monoclinic La3SnTe2 (C2/c, #15) | r2SCAN+rVV10 | mean Bader effective charge QB of La: 1.53 e | mean Bader effective charge QB of Sn: -1.80 e | mean Bader effective charge QB of Te: -1.39 e
tetragonal CaBeF4 (I41/amd, #141) | r2SCAN meta-GGA | mean Bader effective charge QB of Ca: 1.71 e | mean Bader effective charge QB of Be: 1.78 e | mean Bader effective charge QB of F: -0.87 e
Rb4GeSiS6 (Cm) | r2SCAN+rVV10 | mean Bader effective charge QB of Rb: 0.83 e | mean Bader effective charge QB of Ge: 1.42 e | mean Bader effective charge QB of Si: 2.67 e | mean Bader effective charge QB of S: -1.23 e
monoclinic Sc8AgTe3 (Pm, #6) | r2SCAN meta-GGA | mean Bader effective charge QB of Sc: 0.97 e | mean Bader effective charge QB of Ag: -2.59 e | mean Bader effective charge QB of Te: -1.72 e
monoclinic RbKBeBr4 (P21/m, #11) | r2SCAN+rVV10 | mean Bader effective charge QB of Rb: 0.86 e | mean Bader effective charge QB of K: 0.85 e | mean Bader effective charge QB of Be: 1.69 e | mean Bader effective charge QB of Br: -0.85 e
Na2AuNpO6 (C2/m) | r2SCAN meta-GGA | mean Bader effective charge QB of Na: 0.89 e | mean Bader effective charge QB of Au: 1.23 e | mean Bader effective charge QB of Np: 2.94 e | mean Bader effective charge QB of O: -0.99 e
orthorhombic K2LiVSe4 (Fddd, #70) | r2SCAN+rVV10 | mean Bader effective charge QB of K: 0.83 e | mean Bader effective charge QB of Li: 0.87 e | mean Bader effective charge QB of V: 1.42 e | mean Bader effective charge QB of Se: -0.99 e
monoclinic BaMnSiSe4 (P21/m, #11) | r2SCAN+rVV10 | mean Bader effective charge QB of Ba: 1.49 e | mean Bader effective charge QB of Mn: 1.18 e | mean Bader effective charge QB of Si: 2.24 e | mean Bader effective charge QB of Se: -1.23 e